First-principles data

## Rh₃In in P6₃/mmc, no. 194
LDA results
cell volume (8 atoms): 116.5 Å³

## FePt₆Cu in P4/mmm, no. 123
r2SCAN results
cell volume (8 atoms): 116.3 Å³